Calculated properties

Li2AuAs (space group P63/mmc) by HSEsol => unit-cell volume 131.0 Å³, number of formula units Z 2
AuInO2 (space group I-42d) by PBEsol => unit-cell volume 257.8 Å³, number of formula units Z 4